According to r²SCAN, MoNb4N5 in P-6m2 has a unit-cell volume of 107.1 Å³, a number of atoms in the cell of 10 and a volume per atom of 10.71 Å³. At the r²SCAN level, AgInGa4Te3SSe4 in Cm shows a unit-cell volume of 777.3 Å³, a number of formula units Z of 2 and a volume per atom of 27.76 Å³. At the MACE-MPA-0 (machine-learned potential) level, ZnTa2O6 in Imm2 shows a unit-cell volume (Z = 2) of 224.4 Å³. At the r²SCAN level, Li2VPN4 in I-4 shows a unit-cell volume of 166.6 Å³ and a number of formula units Z of 2. At the r²SCAN level, BaAg2GeS4 in I-42m shows a unit-cell volume of 379.4 Å³ and a number of formula units Z of 2. At the PET-MAD-S 1.6+D3(BJ) (machine-learned potential) level, KHS in P1 shows a unit-cell volume (Z = 2) of 123.7 Å³ and a volume per atom of 20.61 Å³. At the GGA-PBEsol level, rock-salt ZnO in Fm-3m shows a unit-cell volume of 78.08 Å³ and a number of formula units Z of 4. At the PBE+U level, Cs2RbVF6 in P-1 shows a unit-cell volume (Z = 1) of 208.5 Å³ and a volume per atom of 20.85 Å³. According to OFR2, HfZr5N5 in C2/m has a unit-cell volume (Z = 2) of 285.1 Å³ and a volume per atom of 12.96 Å³. At the r2SCAN+rVV10 level, MgRhAl in P4/nmm shows a unit-cell volume of 93.18 Å³ and a number of atoms in the cell of 6. According to PET-OMAD-S+D3(BJ) (machine-learned potential), C2H4N2O2 in P21/c has a unit-cell volume of 168.4 Å³ and a number of atoms in the cell of 20. According to GGA-PBEsol, MoPt3Si4 in Pnma has a unit-cell volume (32 atoms) of 467.2 Å³. At the r²SCAN level, rock-salt BaS in Fm-3m shows a unit-cell volume of 264.8 Å³, a number of atoms in the cell of 8 and a volume per atom of 33.11 Å³. At the MACE-MPA-0+D3(BJ) (machine-learned potential) level, CdHgZn2Se3S in Pm shows a unit-cell volume of 199.1 Å³, a number of atoms in the cell of 8 and a volume per atom of 24.89 Å³. At the GFN1-xTB (tight binding) level, Ge7C in P3m1 shows a unit-cell volume (8 atoms) of 172.0 Å³. According to GGA-PBEsol, IrPt2NiSi4 in Pm has a unit-cell volume of 111.8 Å³ and a number of formula units Z of 1. According to GGA-PBEsol, Y3RhAlIn2Ge2 in Ama2 has a unit-cell volume (Z = 4) of 740.5 Å³ and a volume per atom of 20.57 Å³. According to LDA, Ga3N2P in Imm2 has a unit-cell volume (Z = 2) of 162.3 Å³. At the MS2 level, RbMg4Sb3 in P4/mmm shows a unit-cell volume of 249.3 Å³ and a number of formula units Z of 1. At the r²SCAN level, Cs2Te3 in Cmc21 shows a unit-cell volume of 941.2 Å³ and a number of atoms in the cell of 20. According to SevenNet-0 (machine-learned potential), LiNbO3 in P4mm has a unit-cell volume (5 atoms) of 65.67 Å³. At the CHGNet 0.3.0 (machine-learned potential) level, Hf11VO24 in Pmm2 shows a unit-cell volume of 406.5 Å³ and a number of formula units Z of 1. At the GGA-PBEsol level, V6O13 in C2/m shows a unit-cell volume (38 atoms) of 425.2 Å³. According to PET-MAD-S 1.6 (machine-learned potential), beta-MoB2 in R-3m has a unit-cell volume (hexagonal axes) of 164.5 Å³ and a number of formula units Z of 6. At the rev-vdW-DF2 level, 1T-VSeS in P3m1 shows a unit-cell volume of 54.30 Å³ and a number of formula units Z of 1. According to GGA-PBEsol, LiAlO2 in R3m has a unit-cell volume (hexagonal axes, Z = 3) of 121.1 Å³ and a volume per atom of 10.09 Å³. According to MACE-MPA-0 (machine-learned potential), La2Rh4ZnGe3 in P-4m2 has a unit-cell volume (Z = 1) of 189.3 Å³ and a volume per atom of 18.93 Å³. At the GGA-PBEsol level, MgZn2Al3Sb3Te3 in Cm shows a unit-cell volume (Z = 2) of 708.2 Å³ and a volume per atom of 29.51 Å³. At the CHGNet 0.3.0 (machine-learned potential) level, TmCd3 in Pm-3m shows a unit-cell volume (4 atoms) of 94.13 Å³. At the r²SCAN level, HfRuCoGa in F-43m shows a unit-cell volume of 228.1 Å³ and a number of atoms in the cell of 16. At the rev-vdW-DF2 level, SnSe in P63mc shows a unit-cell volume of 232.9 Å³ and a number of atoms in the cell of 8. At the HSE level, BaYLiTe3 in P21/m shows a unit-cell volume (12 atoms) of 404.8 Å³ and a volume per atom of 33.73 Å³.